Computed values

Calculations on KBi(SO₄)Cl₂ (P2₁2₁2₁, #19) with r2SCAN yield a ΔEf of -1.64 eV per atom.
With r2SCAN, we obtain for ScGaAl2O6 (P21/m) a ρ_calc of 4.14 g/cm^3, an energy above the convex hull of competing phases of 34 meV atom⁻¹ and an atomisation energy per atom of 6.20 eV per atom.
Calculations on GaBNAs (P-6m2) (-1% biaxial strain in the (0001) plane) with MS0 yield a computed energy band gap of 0.42 eV.
With r2SCAN, we obtain for La₅AuZn₄ (P4/mmm, #123) a B0 of 53 GPa.
Calculations on SrAu2Ga3 (C2/m) with r2SCAN yield a spectral extent of optical hyperbolicity of 0.00 eV and a mean ε2 over 800–2500 nm (interband only, no Drude term) of 47.
Calculations on glassy Ta₀.₇₆Bi₀.₂₄O₂.₂₆ with r²SCAN+rVV10 (remark: a learned potential made the glass) yield a clamped-ion relative permittivity of 4.42 and a static dielectric constant (electronic + ionic) of 22.4.
Calculations on NbWMo₄ (Cmm2, #35) with HSE06 (remark: doubtful: it includes the strain energy of another functional's geometry) yield a ΔEf of -0.04 eV per atom.
Calculations on CaMgAu₂In₂ (P3̄m1, #164) with PBEsol yield a ΔEf of -0.52 eV per atom.